Compound	Space group	System	Method	Remark	Result	measured
reidite (ZrSiO4)	I41/a	Zr on Si's site	r2SCAN with HSE06 band edges	-	unpaired-electron count n_unp at a net charge of +1 1; unpaired-electron count n_unp at a net charge of 0 0.00	-
monoclinic B2 Ba2 S6 Zn1	C2/m	-	r2SCAN	-	barium electric field gradient (Vzz) -4.07 ×10²¹ V/m²; electric field gradient asymmetry η at the barium nucleus 0.66; Ba quadrupolar coupling magnitude 23.2 MHz; position of the highest-frequency peak in the barium NQR spectrum 12.4 MHz; zinc electric field gradient (Vzz) 11.1 ×10²¹ V/m²; electric field gradient asymmetry η at the zinc nucleus 0.10	-
tetragonal Ni2 Rh1 Ti3	P4/mmm	-	r2SCAN	-	ρλ along the worst axis 48.2 ×10⁻¹⁶ Ω m²; spin polarization of the current -7 %	-
monoclinic Ir1 Ni3	C2/m	-	vdW-DF-C09	-	electronic density of states near the Fermi level (within about 0.2 eV) 1.573 states/eV per atom; mean Fermi velocity ⟨vF⟩ 2.163 10⁵ m/s; spin polarisation of the electronic states near the Fermi level -14.62 %; largest local magnetic moment (spin contribution) 0.543 μ_B	-
monoclinic Cr1 Li1 O7 P2	P2_1	(001) facet, outermost layer O, subsurface PO and O, from the bulk band edges	r2SCAN+U	-	VBM depth below vacuum 9.30 eV	-
cubic Mg1 O2	Pa-3	-	r2SCAN	-	√⟨u²⟩ per Cartesian component for Mg at 0 K 0.048 Å; √⟨u²⟩ per Cartesian component for O at 0 K 0.053 Å	-
rhombohedral Cr2 Ni3 O24 P6 Sb1	R3	-	r2SCAN+U	-	C11 220 GPa; C12 123 GPa; C13 95.6 GPa; C33 199 GPa; C44 50.4 GPa; C14 6.6 GPa	-
triclinic Bi2 O21 S6	P-1	lead at the bismuth position, site 2i at 0.08 0.09 0.26, in the growth that favours it most	r2SCAN with HSE06 band edges	further charges may be stable	formation energy at the VBM for charge state 0 0.80 eV; formation energy at the VBM for charge state -1 2.60 eV	-
rhombohedral Cu1 Ir1 Sr2	R3m	Ir-193 Mossbauer data	r2SCAN+rVV10	-	δ(Ir) relative to metallic Ir 1.74 mm/s	-
monoclinic As2 Se3	C2/m	+1.5% uniaxial strain along [100]	GW (G0W0 from HSE06)	-	computed band gap 1.28 eV	unstrained As2 Se3 (amorphous): optical gap 1.76 eV (300 K, liquid quenched)
monoclinic ordered Zr0.5Hf0.5SeTe	P2/m	+3% uniaxial strain along [100]	rev-vdW-DF2	-	atomic volume 29.2 Å3/atom	-
monoclinic Au2 Sn2 Zn1	P2_1/m	-	r2SCAN	-	unscreened Drude plasma energy 6.71 eV; minimum Drude plasma frequency over polarization directions 5.94 eV; energy of the lowest-lying plasmon 11.80 eV; plasmonic quality factor −ε1/ε2 at 633 nm 1.4; solar absorptivity of the opaque material 19 %; luminous transmittance T_lum for a 10 nm thin film 20 %	-